Computed values

1. Sr8Bi3AsI4 [R-3m]: r2SCAN+rVV10 calculated band gap 1.2 eV
2. SrCaAgTe3 [Cmcm]: r2SCAN+rVV10 formation energy -1.2 eV/atom
3. BaPd2Au [R-3m]: DFT (r2SCAN) states at the Fermi level per eV per atom of its element (Ba 5d) 0.25, states at the Fermi level per eV per atom of its element (Pd 4d) 0.16, states at the Fermi level per eV per atom of its element (Au 5d) 0.064
4. GaZr2(PO4)3 [R-3c]: hybrid DFT (HSE06) calculated band gap 5.7 eV
5. Sr6YRh(BO3)6 [R-3]: DFT (r2SCAN) mean on site force constant (Sr) 116 N/m, mean on site force constant (Y) 236 N/m, mean on site force constant (Rh) 496 N/m, mean on site force constant (B) 615 N/m, mean on site force constant (O) 307 N/m
6. Sr2Sn [Pnma]: r2SCAN shifted to the HSE06 gap calculated onset above band gap 0.23 eV, onset of direct absorption at 10 per μm 1.46 eV, direct absorption at 589 nm 64 per μm, efficiency of an ideal solar cell 0.5 μm thick by direct absorption 15.7 %
7. Y8SbAs3Te4 [R-3m]: r2SCAN+rVV10 interband ε2 (3 eV) 7.4, interband ε2 (5 eV) 10
8. CrFe3Te4 [P-43m]: DFT (r2SCAN) (remark: doubtful) formation energy 0.1 eV/atom
9. Cs3K2NpO6 [C2/m]: r2SCAN shifted to the HSE06 gap refractive index at long wavelengths 1.84, electronic permittivity 3.40, refractive index at 589 nm 1.89, birefringence at long wavelengths 0.030, birefringence at 589 nm 0.035, Abbe number 25
10. Fe(H2PO2)3 (iron(III) hypophosphite) [R-3]: r2SCAN+rVV10 formation energy -1.2 eV/atom
11. MgWRh2 [P4/mmm], under biaxial strain of +4.5% in the (100) plane: DFT (r2SCAN) lowest optical phonon at the zone centre (negative if imaginary) 112.5 cm⁻¹
12. tetragonal WO3 (001) covered by orthorhombic AlGaN2 (100) [wurtzite (11-20)]: r2SCAN+rVV10 work of separation 0.91 J/m², shortest distance across 1.84 Å, interface dipole -0.27 eV
13. NbMnAs(10-10) surface [P-62m], film thickness 22.3 Å: hybrid DFT (HSE06) (remark: not the ground state; doubtful) work function 3.9 eV
14. kotoite-type cobalt orthoborate(001) surface, terminated by Co over 2 O, from the bulk band edges: r2SCAN+U surface electron affinity 2.6 eV
15. C11H18N4S3 [P21]: hybrid DFT (HSE06) calculated least direct gap 3.68 eV, calculated band gap with spin-orbit coupling 3.35 eV
16. ZnHfF6 [Fm-3m], valence-band holes: r2SCAN with spin–orbit coupling Seebeck coefficient at 300 K (doping 1e+18 per cm³) 752 μV/K, Seebeck coefficient at 300 K (doping 1e+19 per cm³) 553 μV/K, Seebeck coefficient at 300 K (doping 1e+20 per cm³) 357 μV/K, Seebeck coefficient at 300 K (doping 1e+21 per cm³) 170 μV/K